Calculated properties

[r²SCAN + SOC] triclinic Nb₂Se₉ [P-1, #2], hole-type charge carriers (remark: The undoped crystal's own electrons and holes change the coefficient by 10 μV/K or more up to 10¹⁸ per cm³ at 600 K and up to 10¹⁹ at 900 K, and the second set's often at heavier doping and lower temperature too. Those values, of which some even have their sign reversed, hang on the gap, and on giving electrons and holes the same relaxation time. r2SCAN usually makes a gap too narrow. HSE06 gives these bands a gap of 1.48 eV): S (900 K, doping 1e+18 cm⁻³) = -334 uV/K, S (900 K, doping 1e+19 cm⁻³) = 250 uV/K, S (900 K, doping 1e+20 cm⁻³) = 363 uV/K, S (900 K, doping 1e+21 cm⁻³) = 166 uV/K
[HSE06 + SOC] tetragonal Pd₃PtS₄ [P4₂/m, #84], hole-type charge carriers: S (900 K, doping 1e+18 cm⁻³) = 57 uV/K, S (900 K, doping 1e+19 cm⁻³) = 477 uV/K, S (900 K, doping 1e+20 cm⁻³) = 324 uV/K, S (900 K, doping 1e+21 cm⁻³) = 127 uV/K
[r²SCAN + SOC] elpasolite Cs2NaYF6 [Fm-3m], holes (remark: The holes are so heavy that they may hop rather than move in bands, which the calculation assumes): S (900 K, doping 1e+18 cm⁻³) = 954 uV/K, S (900 K, doping 1e+19 cm⁻³) = 755 uV/K, S (900 K, doping 1e+20 cm⁻³) = 557 uV/K, S (900 K, doping 1e+21 cm⁻³) = 358 uV/K
[r²SCAN + SOC] orthorhombic K₂P₂S₆ [Immm, #71], mobile electrons: S (900 K, doping 1e+18 cm⁻³) = -694 uV/K, S (900 K, doping 1e+19 cm⁻³) = -496 uV/K, S (900 K, doping 1e+20 cm⁻³) = -299 uV/K, S (900 K, doping 1e+21 cm⁻³) = -108 uV/K
[r²SCAN + SOC] monoclinic Sr₂SiS₄ [P2₁/m, #11], mobile electrons: S (900 K, doping 1e+18 cm⁻³) = -643 uV/K, S (900 K, doping 1e+19 cm⁻³) = -446 uV/K, S (900 K, doping 1e+20 cm⁻³) = -253 uV/K, S (900 K, doping 1e+21 cm⁻³) = -100 uV/K
[HSE06 + SOC] triclinic C₆H₁₂O₁₄P₂Zn [P-1, #2], mobile electrons: S (900 K, doping 1e+18 cm⁻³) = -745 uV/K, S (900 K, doping 1e+19 cm⁻³) = -546 uV/K, S (900 K, doping 1e+20 cm⁻³) = -347 uV/K, S (900 K, doping 1e+21 cm⁻³) = -140 uV/K
[r²SCAN + SOC] triclinic Ag₂CuPO₄ [P1, #1], hole-type charge carriers (remark: The undoped crystal's own electrons and holes change the coefficient by 10 μV/K or more up to 10¹⁹ per cm³ at 600 K and up to 10²⁰ at 900 K, and the second set's often at heavier doping and lower temperature too. Those values, of which some even have their sign reversed, hang on the gap, and on giving electrons and holes the same relaxation time. r2SCAN usually makes a gap too narrow. HSE06 gives these bands a gap of 1.60 eV): S (900 K, doping 1e+18 cm⁻³) = -270 uV/K, S (900 K, doping 1e+19 cm⁻³) = -9 uV/K, S (900 K, doping 1e+20 cm⁻³) = 384 uV/K, S (900 K, doping 1e+21 cm⁻³) = 209 uV/K
[r²SCAN + SOC] La2Ti4O11 [C2/c], holes: S (900 K, doping 1e+18 cm⁻³) = 831 uV/K, S (900 K, doping 1e+19 cm⁻³) = 633 uV/K, S (900 K, doping 1e+20 cm⁻³) = 434 uV/K, S (900 K, doping 1e+21 cm⁻³) = 238 uV/K
[HSE06 + SOC] trigonal BaSr₂As₂ [P-3m1, #164], mobile electrons: S (900 K, doping 1e+18 cm⁻³) = -700 uV/K, S (900 K, doping 1e+19 cm⁻³) = -502 uV/K, S (900 K, doping 1e+20 cm⁻³) = -307 uV/K, S (900 K, doping 1e+21 cm⁻³) = -132 uV/K
[r²SCAN + SOC] half-Heusler NbRuSb [F-43m, #216], mobile electrons (remark: The undoped crystal's own electrons and holes change the coefficient by 10 μV/K or more up to 10¹⁸ per cm³ at 600 K and up to 10¹⁹ at 900 K, and the second set's often at heavier doping and lower temperature too. Those values hang on the gap, and on giving electrons and holes the same relaxation time. HSE06 gives these bands a gap of 1.00 eV): S (900 K, doping 1e+18 cm⁻³) = -127 uV/K, S (900 K, doping 1e+19 cm⁻³) = -280 uV/K, S (900 K, doping 1e+20 cm⁻³) = -215 uV/K, S (900 K, doping 1e+21 cm⁻³) = -105 uV/K
[r²SCAN + SOC] monoclinic Ba₃NF₃ [P2₁/m, #11], hole-type charge carriers (remark: The undoped crystal's own electrons and holes change the coefficient by 10 μV/K or more up to 10¹⁸ per cm³ at 900 K, and the second set's often at heavier doping and lower temperature too. Those values hang on the gap, and on giving electrons and holes the same relaxation time. r2SCAN usually makes a gap too narrow. HSE06 gives these bands a gap of 2.27 eV): S (900 K, doping 1e+18 cm⁻³) = 795 uV/K, S (900 K, doping 1e+19 cm⁻³) = 610 uV/K, S (900 K, doping 1e+20 cm⁻³) = 412 uV/K, S (900 K, doping 1e+21 cm⁻³) = 212 uV/K
[HSE06 + SOC] TiP-type HfAs [P6₃/mmc, #194], hole-type charge carriers: S (900 K, doping 1e+18 cm⁻³) = -29 uV/K, S (900 K, doping 1e+19 cm⁻³) = -29 uV/K, S (900 K, doping 1e+20 cm⁻³) = -27 uV/K, S (900 K, doping 1e+21 cm⁻³) = 1 uV/K
[r²SCAN + SOC] monoclinic K₂LiBO₃ [C2, #5], mobile electrons: S (900 K, doping 1e+18 cm⁻³) = -558 uV/K, S (900 K, doping 1e+19 cm⁻³) = -361 uV/K, S (900 K, doping 1e+20 cm⁻³) = -175 uV/K
[HSE06 + SOC] CuAu-ordered Ga₀.₅Al₀.₅N [P-4m2, #115], hole-type charge carriers: S (900 K, doping 1e+18 cm⁻³) = 803 uV/K, S (900 K, doping 1e+19 cm⁻³) = 605 uV/K, S (900 K, doping 1e+20 cm⁻³) = 408 uV/K, S (900 K, doping 1e+21 cm⁻³) = 222 uV/K
[r²SCAN + SOC] orthorhombic Ba₂ScGaO₅ [Imma, #74], hole-type charge carriers: S (900 K, doping 1e+18 cm⁻³) = 756 uV/K, S (900 K, doping 1e+19 cm⁻³) = 558 uV/K, S (900 K, doping 1e+20 cm⁻³) = 361 uV/K, S (900 K, doping 1e+21 cm⁻³) = 174 uV/K
[r²SCAN + SOC] O3-NaRhO2 [R-3m], holes (remark: The undoped crystal's own electrons and holes change the coefficient by 10 μV/K or more up to 10¹⁸ per cm³ at 900 K, and the second set's often at heavier doping and lower temperature too. Those values hang on the gap, and on giving electrons and holes the same relaxation time. r2SCAN usually makes a gap too narrow. HSE06 gives these bands a gap of 3.22 eV; The holes are so heavy that they may hop rather than move in bands, which the calculation assumes): S (900 K, doping 1e+18 cm⁻³) = 887 uV/K, S (900 K, doping 1e+19 cm⁻³) = 704 uV/K, S (900 K, doping 1e+20 cm⁻³) = 506 uV/K, S (900 K, doping 1e+21 cm⁻³) = 306 uV/K
[HSE06 + SOC] orthorhombic TiSn₇O₁₆ [Immm, #71], hole-type charge carriers: S (900 K, doping 1e+18 cm⁻³) = 692 uV/K, S (900 K, doping 1e+19 cm⁻³) = 494 uV/K, S (900 K, doping 1e+20 cm⁻³) = 298 uV/K, S (900 K, doping 1e+21 cm⁻³) = 119 uV/K
[HSE06 + SOC] GaPO3S [P1], electrons: S (900 K, doping 1e+18 cm⁻³) = -547 uV/K, S (900 K, doping 1e+19 cm⁻³) = -350 uV/K, S (900 K, doping 1e+20 cm⁻³) = -167 uV/K
[HSE06 + SOC] Li2CdGeO4 [Pmn21], holes: S (900 K, doping 1e+18 cm⁻³) = 857 uV/K, S (900 K, doping 1e+19 cm⁻³) = 659 uV/K, S (900 K, doping 1e+20 cm⁻³) = 461 uV/K, S (900 K, doping 1e+21 cm⁻³) = 263 uV/K
[r²SCAN + SOC] tetragonal Al₂MoO₆ [P4₂/mnm, #136], hole-type charge carriers (remark: The undoped crystal's own electrons and holes change the coefficient by 10 μV/K or more up to 10¹⁸ per cm³ at 900 K, and the second set's often at heavier doping and lower temperature too. Those values hang on the gap, and on giving electrons and holes the same relaxation time. r2SCAN usually makes a gap too narrow. HSE06 gives these bands a gap of 2.21 eV): S (900 K, doping 1e+18 cm⁻³) = 680 uV/K, S (900 K, doping 1e+19 cm⁻³) = 506 uV/K, S (900 K, doping 1e+20 cm⁻³) = 310 uV/K, S (900 K, doping 1e+21 cm⁻³) = 132 uV/K
[HSE06 + SOC] trigonal Ba₃Zr₂TiO₉ [P-3m1, #164], mobile electrons: S (900 K, doping 1e+18 cm⁻³) = -743 uV/K, S (900 K, doping 1e+19 cm⁻³) = -544 uV/K, S (900 K, doping 1e+20 cm⁻³) = -348 uV/K, S (900 K, doping 1e+21 cm⁻³) = -163 uV/K
[r²SCAN + SOC] monoclinic BiGa₂O₂(AsO₄) [C2/c, #15], mobile electrons: S (900 K, doping 1e+18 cm⁻³) = -577 uV/K, S (900 K, doping 1e+19 cm⁻³) = -380 uV/K, S (900 K, doping 1e+20 cm⁻³) = -192 uV/K, S (900 K, doping 1e+21 cm⁻³) = -52 uV/K
[HSE06 + SOC] monoclinic Sr₂ZnBiP [P2₁/m, #11], hole-type charge carriers: S (900 K, doping 1e+18 cm⁻³) = 310 uV/K, S (900 K, doping 1e+19 cm⁻³) = 280 uV/K, S (900 K, doping 1e+20 cm⁻³) = 127 uV/K
[r²SCAN + SOC] orthorhombic KNaSe [Pnma, #62], mobile electrons: S (900 K, doping 1e+18 cm⁻³) = -468 uV/K, S (900 K, doping 1e+19 cm⁻³) = -274 uV/K, S (900 K, doping 1e+20 cm⁻³) = -108 uV/K
[HSE06 + SOC] rhombohedral Ag₂ZrTeO₆ [R-3, #148], hole-type charge carriers: S (900 K, doping 1e+18 cm⁻³) = 878 uV/K, S (900 K, doping 1e+19 cm⁻³) = 680 uV/K, S (900 K, doping 1e+20 cm⁻³) = 482 uV/K, S (900 K, doping 1e+21 cm⁻³) = 285 uV/K
[r²SCAN + SOC] SrO2 [Pnma], holes: S (900 K, doping 1e+18 cm⁻³) = 849 uV/K, S (900 K, doping 1e+19 cm⁻³) = 651 uV/K, S (900 K, doping 1e+20 cm⁻³) = 453 uV/K, S (900 K, doping 1e+21 cm⁻³) = 258 uV/K
[r²SCAN + SOC] monoclinic ordered Cd₀.₅Zn₀.₅Te [Cm, #8], hole-type charge carriers: S (900 K, doping 1e+18 cm⁻³) = 619 uV/K, S (900 K, doping 1e+19 cm⁻³) = 423 uV/K, S (900 K, doping 1e+20 cm⁻³) = 236 uV/K, S (900 K, doping 1e+21 cm⁻³) = 84 uV/K
[r²SCAN + SOC] orthorhombic LiSrBS₃ [Pnma, #62], mobile electrons: S (900 K, doping 1e+18 cm⁻³) = -679 uV/K, S (900 K, doping 1e+19 cm⁻³) = -481 uV/K, S (900 K, doping 1e+20 cm⁻³) = -288 uV/K, S (900 K, doping 1e+21 cm⁻³) = -120 uV/K
[r²SCAN + SOC] CuSbF6 [Fm-3m], holes (remark: The undoped crystal's own electrons and holes change the coefficient by 10 μV/K or more up to 10²¹ per cm³ at 300 K, up to 10²¹ at 600 K and up to 10²¹ at 900 K, and the second set's often at heavier doping and lower temperature too. Those values, of which some even have their sign reversed, hang on the overlap, and on giving electrons and holes the same relaxation time. r2SCAN can close a real gap. HSE06 gives these bands a gap of 0.42 eV): S (900 K, doping 1e+18 cm⁻³) = -41 uV/K, S (900 K, doping 1e+19 cm⁻³) = -40 uV/K, S (900 K, doping 1e+20 cm⁻³) = -38 uV/K, S (900 K, doping 1e+21 cm⁻³) = -5 uV/K
[HSE06 + SOC] rhombohedral BiMg₂AlO₆ [R3, #146], mobile electrons: S (900 K, doping 1e+18 cm⁻³) = -538 uV/K, S (900 K, doping 1e+19 cm⁻³) = -342 uV/K, S (900 K, doping 1e+20 cm⁻³) = -161 uV/K
[r²SCAN + SOC] chalcopyrite LiInSe₂, hole-type charge carriers: S (900 K, doping 1e+18 cm⁻³) = 713 uV/K, S (900 K, doping 1e+19 cm⁻³) = 515 uV/K, S (900 K, doping 1e+20 cm⁻³) = 321 uV/K, S (900 K, doping 1e+21 cm⁻³) = 148 uV/K
[r²SCAN + SOC] Sr2ScAlSe5 [Cmc21], electrons: S (900 K, doping 1e+18 cm⁻³) = -609 uV/K, S (900 K, doping 1e+19 cm⁻³) = -411 uV/K, S (900 K, doping 1e+20 cm⁻³) = -218 uV/K, S (900 K, doping 1e+21 cm⁻³) = -54 uV/K